Calculations on plattnerite (PbO2) with LAK yield a volume of the conventional unit cell of 87.54 Å³ and a number of atoms in the cell of 6.

With DFT (LDA), we obtain for Al8 Cu1 Pt3 (space group R-3m) a unit cell volume (hexagonal axes, Z = 3) of 589.3 Å³.

Calculations on Al3 Mg1 P5 Si1 (space group C222_1) with r²SCAN+rVV10 yield a conventional cell volume (40 atoms) of 821.6 Å³.

Calculations on B2 Cu1 La2 N2 Rh1 (space group P-4m2) with PET-OMat-S (machine-learned potential) yield a unit cell volume (8 atoms) of 110.5 Å³.

Calculations on Ca1 N2 Zr1 (space group R-3m) with DFT (r2SCAN) yield a conventional cell volume (hexagonal axes, Z = 3) of 159.4 Å³.

With MEAM (force field), we obtain for Pd3Al (space group I4/mmm) a unit cell volume (Z = 2) of 111.0 Å³.

Calculations on Cd1 Pd2 (space group Fd-3m) with PET-MAD-S 1.6 (machine-learned potential) yield a unit cell volume of 411.7 Å³ and a number of atoms in the cell of 24.

Calculations on Cr4Ga (space group I4/m) with DFT (PBEsol) yield a volume of the unit cell (Z = 2) of 118.6 Å³.

Calculations on Cd1 K2 O4 Sn1 (space group I-4) with DFT (LDA) yield a unit-cell volume of 272.8 Å³ and a number of formula units Z of 2.

With PBE0, we obtain for CsCl-type NH4Cl (space group P-43m) a unit-cell volume (Z = 1) of 57.60 Å³.

With DFT (r2SCAN), we obtain for Al1 P3 Sc2 (space group C222) a cell volume of 580.1 Å³ and a number of formula units Z of 4.

Calculations on Mn1 N2 Zn1 (space group P1) with DFT (r2SCAN) yield a conventional cell volume of 178.9 Å³, a number of formula units Z of 4 and a volume per atom of 11.18 Å³.

Calculations on Ag2 Cu1 Sn1 (space group P4/mmm) with hybrid DFT (HSE06) yield a conventional cell volume (Z = 1) of 71.08 Å³.

With DFT (r2SCAN), we obtain for Ga5 Pd1 U1 (space group P4/mmm) a unit cell volume (7 atoms) of 128.6 Å³ and a volume per atom of 18.37 Å³.

Calculations on rock-salt CsCl (space group Fm-3m) with optB86b-vdW yield a unit cell volume (Z = 4) of 330.6 Å³.

With SevenNet-l3i5 (machine-learned potential), we obtain for ordered K0.5Li0.5TaO3 (space group C2) a unit cell volume of 285.7 Å³ and a number of atoms in the cell of 20.

Calculations on Be1 Mg3 O4 (space group Cm) with DFT (PBEsol) yield a unit-cell volume of 168.4 Å³ and a number of atoms in the cell of 16.

Calculations on C25H25BrO5 (space group P1) with r²SCAN+rVV10 yield a conventional cell volume (56 atoms) of 548.8 Å³.

Calculations on c-BP with r²SCANh yield a volume of the unit cell (Z = 4) of 92.57 Å³.

With DFT (PBEsol), we obtain for In2 Mg1 P2 (space group R-3m) a unit cell volume (hexagonal axes, 15 atoms) of 336.2 Å³.

Calculations on Sb2SeTe2 (space group C2/m) with PET-MAD-S 1.6+D3(BJ) (machine-learned potential) yield a volume of the conventional unit cell of 616.5 Å³ and a number of atoms in the cell of 20.

With DFT (r2SCAN), we obtain for Cu3AlGeS5 (space group Cc) a volume of the unit cell of 731.2 Å³, a number of formula units Z of 4 and a volume per atom of 18.28 Å³.

Calculations on Fe1 Li1 Mn2 O4 (space group Ama2) with r²SCAN+U yield a unit cell volume of 386.2 Å³, a number of atoms in the cell of 32 and a volume per atom of 12.07 Å³.

With r²SCAN+rVV10, we obtain for BaLaH2OI (space group P4/nmm) a cell volume of 271.3 Å³, a number of atoms in the cell of 12 and a volume per atom of 22.61 Å³.